Computed values

crystal  space group  case  functional  remark  result  lab value
Ti2InGa  P4/mmm, No. 123  -  r2SCAN  -  energy above hull 64 meV/atom; cohesive energy 4.01 eV/atom; states at Fermi level 0.63 per eV per atom; unenhanced Sommerfeld coefficient 6.00 mJ/(mol K²); density 6.76 g/cm³  -
CuCl2  Pnnm, No. 58  -  harmonic phonons (r2SCAN+rVV10, with PBEsol+U's Born charges)  -  most imaginary phonon (negative, or 0 if there is none) by r2SCAN 0 cm⁻¹; top of the phonon spectrum by r2SCAN 330 cm⁻¹; mean phonon frequency by r2SCAN 175 cm⁻¹; ratio of the lowest phonon gap's upper edge to its lower (1 if there is no gap) by r2SCAN 1.17; zero-point energy by r2SCAN 32.5 meV per atom; vibrational entropy at 298 K by r2SCAN 104.7 J/(mol K)  CuCl2 (C2/m): standard entropy 108 J/(mol K) (298 K)
AgZn3  P63/mmc, No. 194  -  r2SCAN  -  energy above hull 8 meV/atom; cohesive energy 1.85 eV/atom; states at Fermi level 0.21 per eV per atom; unenhanced Sommerfeld coefficient 1.92 mJ/(mol K²); density 8.54 g/cm³  -
NbRe2S4Se2  P3m1  -  PBEsol+DMFT  -  electronic heat capacity coefficient γ 15.309 mJ/(mol K²)  -
CrFe5Ni6  C2/m, No. 12  -  r2SCAN  -  energy above hull 49 meV/atom; cohesive energy 4.61 eV/atom; states at Fermi level 0.57 per eV per atom; unenhanced Sommerfeld coefficient 16.1 mJ/(mol K²); density 8.38 g/cm³  -
Ba3In2  P43212, No. 96  -  r2SCAN  -  energy above hull 3 meV/atom; cohesive energy 2.67 eV/atom; states at Fermi level 0.85 per eV per atom; unenhanced Sommerfeld coefficient 10.00 mJ/(mol K²); density 5.05 g/cm³  -
D022 TiAl3  I4/mmm  -  PBEsol+DMFT  -  electronic heat capacity coefficient γ 4.500 mJ/(mol K²)  -
(001)-oriented CoNi surface  C2/m, No. 12  t_film = 15.1 Å  PBEsol+DMFT  -  electronic heat capacity coefficient γ 49.12 mJ/(mol K²)  -
V2Fe3Rh3  Pmmm, No. 47  -  r2SCAN  -  energy above hull 42 meV/atom; cohesive energy 5.22 eV/atom; states at Fermi level 0.75 per eV per atom; unenhanced Sommerfeld coefficient 14.08 mJ/(mol K²); density 9.16 g/cm³  -
Nb2CoRh5  Amm2, No. 38  -  r2SCAN  -  energy above hull 11 meV/atom; cohesive energy 6.08 eV/atom; states at Fermi level 0.55 per eV per atom; unenhanced Sommerfeld coefficient 10.32 mJ/(mol K²); density 11.11 g/cm³  -
TiCrRu5Ir  Amm2, No. 38  -  PBEsol+DMFT  -  electronic heat capacity coefficient γ 22.160 mJ/(mol K²)  -
C5H6AgClN2O4  P-1, No. 2  -  r2SCAN+rVV10  -  vibrational entropy (50 K) 55 J/(mol K); vibrational entropy (100 K) 116 J/(mol K); vibrational entropy (200 K) 207 J/(mol K); vibrational entropy (298 K) 279 J/(mol K); vibrational entropy (600 K) 466 J/(mol K); vibrational entropy (1000 K) 648 J/(mol K)  -
Mg6NiO8  Fm-3m  -  r2SCAN+U  -  isochoric heat capacity (50 K) 8 J/(mol K); isochoric heat capacity (100 K) 57 J/(mol K); isochoric heat capacity (200 K) 190 J/(mol K); isochoric heat capacity (298 K) 267 J/(mol K); isochoric heat capacity (600 K) 342 J/(mol K); isochoric heat capacity (1000 K) 362 J/(mol K)  -
Dy2CuGe6  Amm2, No. 38  -  r2SCAN  -  energy above hull 59 meV/atom; states at Fermi level 0.21 per eV per atom; unenhanced Sommerfeld coefficient 4.32 mJ/(mol K²); density 7.89 g/cm³  -
LaLu2Co2B2O3  I4/mmm  -  PBEsol+DMFT  -  electronic heat capacity coefficient γ 6.61 mJ/(mol K²)  -
Fe2Ru9Cu  P4/mmm  -1.5% biaxial strain in the (001) plane  PBEsol+DMFT  -  electronic heat capacity coefficient γ 44.09 mJ/(mol K²)  -
CoNiHg2  P4/mmm  -  PBEsol+DMFT  -  electronic heat capacity coefficient γ 12.124 mJ/(mol K²)  -
glassy (SiO2)0.684(Al2O3)0.132(Na2O)0.105(B2O3)0.079  -  -  r2SCAN+rVV10  a learned potential made the glass  vibrational entropy at 300 K 1.88 k_B per atom; zero-point energy 99.3 meV/atom  -
Co3Ga2Ge2  C2/m, No. 12  -  PBEsol+DMFT  -  electronic heat capacity coefficient γ 9.135 mJ/(mol K²)  -
MgMnIn4Se8  R3m, No. 160  -  r2SCAN+rVV10  -  energy above hull 15 meV/atom; cohesive energy 3.50 eV/atom; states at Fermi level 0.018 per eV per atom; unenhanced Sommerfeld coefficient 0.6 mJ/(mol K²); density 5.44 g/cm³  -
BaRh2B2  I4/mmm  -  PBEsol+DMFT  -  electronic heat capacity coefficient γ 3.020 mJ/(mol K²)  -
a-Co62Y8Si6P24  -  -  r2SCAN  a learned potential made the glass  vibrational entropy at 300 K 3.18 k_B per atom; zero-point energy 44.0 meV/atom  -
ZrTi2Ni4P4  Pm, No. 6  -  r2SCAN  -  energy above hull 49 meV/atom; cohesive energy 5.32 eV/atom; states at Fermi level 0.21 per eV per atom; unenhanced Sommerfeld coefficient 5.4 mJ/(mol K²); density 6.04 g/cm³  -
RhB2  Pmmn, No. 59  -  PBEsol+DMFT  -  electronic heat capacity coefficient γ 3.720 mJ/(mol K²)  -